SOGGA predicts that ordered TaSb1.5As0.5 in P1, #1 (remark: doubtful: it includes the strain energy of another functional's geometry) has an alloy formation enthalpy from the C2/m parent compounds TaAs2 and TaSb2 of 7.189 meV atom⁻¹.